{"compound": "ordered InAs0.25P0.75", "space_group": "No. 215", "method": "r2SCAN+rVV10 and r2SCAN", "Frohlich constant for electrons": 0.099, "e⁻ polaron binding energy [meV]": 3.9, "polaron mass for electrons [mₑ]": 0.061, "dimensionless Fröhlich hole–phonon coupling constant": 0.265, "hole-polaron binding energy Eb [meV]": 10, "hole-polaron mass m_pol [mₑ]": 0.51}
{"compound": "AlGeP", "space_group": "P3m1", "method": "r²SCAN", "Frohlich constant for electrons": 0.149, "e⁻ polaron binding energy [meV]": 8.2, "polaron mass for electrons [mₑ]": 0.37, "dimensionless Fröhlich hole–phonon coupling constant": 0.146, "hole-polaron binding energy Eb [meV]": 8.1, "hole-polaron mass m_pol [mₑ]": 0.45}
{"compound": "usovite (Ba2CaMgAl2F14)", "method": "r²SCAN", "Frohlich constant for electrons": 4.64, "e⁻ polaron binding energy [meV]": 215, "polaron mass for electrons [mₑ]": 1.7, "dimensionless Fröhlich hole–phonon coupling constant": 21.0, "average longitudinal optical (LO) phonon energy [meV]": 43}
{"compound": "Cd2BeO3", "space_group": "No. 36", "method": "r²SCAN", "Frohlich constant for electrons": 1.01, "e⁻ polaron binding energy [meV]": 64, "polaron mass for electrons [mₑ]": 0.31, "dimensionless Fröhlich hole–phonon coupling constant": 2.79, "hole-polaron binding energy Eb [meV]": 183, "hole-polaron mass m_pol [mₑ]": 3.7}
{"compound": "LaYSe3", "space_group": "No. 62", "method": "r2SCAN+rVV10 and r2SCAN", "Frohlich constant for electrons": 1.06, "e⁻ polaron binding energy [meV]": 28, "polaron mass for electrons [mₑ]": 0.51, "average longitudinal optical (LO) phonon energy [meV]": 26}
{"compound": "Na4SnO3", "space_group": "No. 9", "method": "r²SCAN", "Frohlich constant for electrons": 4.21, "e⁻ polaron binding energy [meV]": 185, "dimensionless Fröhlich hole–phonon coupling constant": 4.49, "hole-polaron binding energy Eb [meV]": 200, "average longitudinal optical (LO) phonon energy [meV]": 41}
{"compound": "Ba3Zn5In2O11", "space_group": "F-43m", "method": "r²SCAN", "Frohlich constant for electrons": 1.56, "e⁻ polaron binding energy [meV]": 80, "polaron mass for electrons [mₑ]": 0.37, "dimensionless Fröhlich hole–phonon coupling constant": 5.96, "average longitudinal optical (LO) phonon energy [meV]": 50}
{"compound": "Sb3AsS6", "space_group": "No. 26", "method": "r2SCAN+rVV10 and r2SCAN", "Frohlich constant for electrons": 1.29, "e⁻ polaron binding energy [meV]": 31, "polaron mass for electrons [mₑ]": 0.57, "average longitudinal optical (LO) phonon energy [meV]": 24}
{"compound": "BaZnGeSe4", "space_group": "No. 40", "method": "r2SCAN+rVV10 and r2SCAN", "Frohlich constant for electrons": 1.10, "e⁻ polaron binding energy [meV]": 25, "polaron mass for electrons [mₑ]": 0.50, "dimensionless Fröhlich hole–phonon coupling constant": 1.77, "hole-polaron binding energy Eb [meV]": 40}
{"compound": "Ag2BeGeO4", "space_group": "No. 82", "method": "r²SCAN", "Frohlich constant for electrons": 1.34, "e⁻ polaron binding energy [meV]": 70, "polaron mass for electrons [mₑ]": 0.42, "dimensionless Fröhlich hole–phonon coupling constant": 5.19, "hole-polaron binding energy Eb [meV]": 280, "average longitudinal optical (LO) phonon energy [meV]": 51}
{"compound": "CdZnSi2P4", "space_group": "I-4", "method": "r²SCAN", "Frohlich constant for electrons": 0.223, "e⁻ polaron binding energy [meV]": 10, "polaron mass for electrons [mₑ]": 0.45, "dimensionless Fröhlich hole–phonon coupling constant": 0.240, "hole-polaron binding energy Eb [meV]": 11, "average longitudinal optical (LO) phonon energy [meV]": 46}
{"compound": "BiSF", "space_group": "No. 62", "method": "r2SCAN+rVV10 and r2SCAN", "Frohlich constant for electrons": 1.78, "e⁻ polaron binding energy [meV]": 62, "average longitudinal optical (LO) phonon energy [meV]": 35}
{"compound": "Sr2Ta2O7", "space_group": "No. 227", "method": "r²SCAN", "Frohlich constant for electrons": 2.69, "e⁻ polaron binding energy [meV]": 205, "polaron mass for electrons [mₑ]": 1.4, "dimensionless Fröhlich hole–phonon coupling constant": 3.89, "hole-polaron binding energy Eb [meV]": 302, "hole-polaron mass m_pol [mₑ]": 4.7}
{"compound": "Mg2Cd2Te3Se", "space_group": "C2", "method": "r2SCAN+rVV10 and r2SCAN", "Frohlich constant for electrons": 0.516, "e⁻ polaron binding energy [meV]": 13, "polaron mass for electrons [mₑ]": 0.18, "dimensionless Fröhlich hole–phonon coupling constant": 1.01, "hole-polaron binding energy Eb [meV]": 26, "average longitudinal optical (LO) phonon energy [meV]": 26}
{"compound": "LaBiO4", "space_group": "P21/c", "method": "r²SCAN", "Frohlich constant for electrons": 1.63, "e⁻ polaron binding energy [meV]": 91, "polaron mass for electrons [mₑ]": 0.80, "dimensionless Fröhlich hole–phonon coupling constant": 3.74, "hole-polaron binding energy Eb [meV]": 218, "average longitudinal optical (LO) phonon energy [meV]": 55}
{"compound": "Sb2O2(SO4)", "space_group": "P21212", "method": "r2SCAN+rVV10 and r2SCAN", "Frohlich constant for electrons": 3.61, "e⁻ polaron binding energy [meV]": 177, "polaron mass for electrons [mₑ]": 2.5, "average longitudinal optical (LO) phonon energy [meV]": 47}